r2SCAN+rVV10 run on cesium gold bromide (Cs2AuBr5) in I4mm, #107 finished: energy spacing of the two uppermost valence bands = 0.12 eV
r2SCAN run on Ga3AsS3 in Cm, #8 finished: energy spacing of the two uppermost valence bands = 0.88 eV